Calculated properties

La$_{3}$SbN$_{2}$ (Pmmn, No. 59) by r²SCAN => mean on site force constant (La) 134 N/m, mean on site force constant (Sb) 64 N/m, mean on site force constant (N) 114 N/m
titanium(IV) carbonate (P2$_{1}$/c, No. 14) by r²SCAN => mean on site force constant (Ti) 373 N/m, mean on site force constant (C) 859 N/m, mean on site force constant (O) 409 N/m
NiSO4 (Cmcm) by r2SCAN+U => mean on site force constant (Ni) 183 N/m, mean on site force constant (S) 1234 N/m, mean on site force constant (O) 379 N/m
NaNiH3 (Pm-3m) by r²SCAN => mean on site force constant (Na) 62 N/m, mean on site force constant (Ni) 198 N/m, mean on site force constant (H) 66 N/m
dicobalt germanide (Pnma, No. 62) by r²SCAN => mean on site force constant (Co) 150 N/m, mean on site force constant (Ge) 183 N/m
CsPaF$_{6}$ (R-3, No. 148) by r²SCAN => mean on site force constant (Cs) 31 N/m, mean on site force constant (Pa) 602 N/m, mean on site force constant (F) 103 N/m